DFT (r2SCAN) run on SmCu5Sn (Pnma) finished: cell volume V (Z = 4) = 432.9 Å³
PET-OMat-S (machine-learned potential) run on Ni8CO (#123) finished: volume of the unit cell = 111.1 Å³, number of formula units Z = 1, volume per atom = 11.11 Å³